Calculated properties

compound; space group; theory; remark; total spin moment [μB per formula unit]
Co2Cu3Ni3; Pm; rVV10; another spin order may be lower; 4.50
Sc-Ti-Pt compound Sc2TiPt3; P4/mmm; DFT (r2SCAN); -; 0.00
Au4Co4YLaAs4; Pm; DFT (PBEsol); another spin order may be lower; 1.18
cinnabar cadmium telluride; -; HSE06+D3; -; 0.00
zirconium nickel phosphide Zr5Ni4P4; I4/m; DFT (r2SCAN); -; 0.00
lithium silver oxide LiAgO; I4/mmm; DFT (r2SCAN); -; 0.00
praseodymium actinium rhodium oxide PrAc2RhO7; Cmcm; DFT (r2SCAN); "4f moments left out; the magnetic order is undecided"; 2.00
Na2V2OS2; I4/mmm; r2SCAN+rVV10; -; 0.00
Y-Al compound Y3Al2; P4_2/mnm; DFT (r2SCAN); -; 0.00
GaKSi2S6; P1; hybrid DFT (HSE06); -; 0.00
Sc2SiTe5; P-1; r2SCAN+rVV10; -; 0.00
Cu2Fe3TiP6O24; P1; r2SCAN+U; -; 12.08
manganese iron arsenide MnFeAs; P-62m; DFT (r2SCAN); -; 4.79
calcium manganese oxide CaMn2O4; Pbcm; MS2; in its own antiferromagnetic order; 0.00
iron aluminum nitride FeAl4N5; I-4; DFT (r2SCAN); -; 0.00
Ta2ON2; P-4m2; DFT (r2SCAN); -; 0.00